Simulation summary

compound & space group & method & result \\
\hline
Sr2ZnO3 & C2/c & DFT (r2SCAN) & Fröhlich effective mass for holes 3.0 m0; Frohlich mass (electron) 0.38 m0 \\
Cu2MgSiSe4 & Pmn21 & DFT (r2SCAN) & Fröhlich effective mass for holes 0.92 m0; Frohlich mass (electron) 0.17 m0 \\
Zn2Mo3O8 & P63mc & DFT (r2SCAN) & Fröhlich effective mass for holes 19 m0 \\
AgMg2InTe4 & I-42m & DFT (r2SCAN) & Fröhlich effective mass for holes 0.81 m0; Frohlich mass (electron) 0.16 m0 \\
chalcopyrite copper aluminum diselenide & - & DFT (r2SCAN) & Fröhlich effective mass for holes 0.76 m0; Frohlich mass (electron) 0.16 m0 \\
2H-WSe2 & P63/mmc & DFT (r2SCAN) & Fröhlich effective mass for holes 0.83 m0; Frohlich mass (electron) 0.50 m0 \\